DFT results

* BrCl$_3$PdRb$_2$ [Amm2]: r2SCAN+rVV10 cell volume (Z = 2) 452.6 Å³
* 1T-HfTe2 [P-3m1]: revPBE+D3 cell volume 83.31 Å³, number of atoms in the cell 3
* Rb₂KInF₆ [Fm3̄m]: GGA-PBE cell volume (Z = 4) 804.8 Å³, volume per atom 20.12 Å³
* Hf$_3$S$_8$Zr [P2/m]: PBE+D3(BJ) cell volume 259.8 Å³, number of formula units Z 1, volume per atom 21.65 Å³
* C$_5$LiN$_{13}$Na$_8$Sr [P4/mmm]: r2SCAN meta-GGA cell volume 385.3 Å³, number of formula units Z 1
* C$_2$Ge$_2$Si$_3$Sn [Pm]: r2SCAN meta-GGA cell volume (8 atoms) 126.0 Å³, volume per atom 15.75 Å³
* Be$_3$MgS$_2$Se$_2$ [R3m]: GGA-PBEsol cell volume (hexagonal axes, 24 atoms) 419.5 Å³
* GeRu$_2$SiY [I4mm]: GGA-PBEsol cell volume (Z = 2) 167.6 Å³